Computed values

At the r2SCAN+U shifted to the HSE06 gap level, V4TiCoO12 in C2 shows a refractive index at 589 nm (at 45° from a) of 2.18, a refractive index at 589 nm (at 26° from c) of 2.28 and a refractive index at 589 nm (along b) of 2.32. At the r2SCAN shifted to the HSE06 gap level, wurtzite zinc sulfide in P63mc shows a refractive index at 589 nm (across c) of 2.36 and a refractive index at 589 nm (along c) of 2.38. As measured, ZnS (wurtzite, P63mc) has a refractive index of 2.35 (single crystal, at 671 nm, along c, artificial crystals, microscope). As measured, ZnS (α, P63mc) has a refractive index of 2.354 (at 625 nm, in the basal plane, 298 K).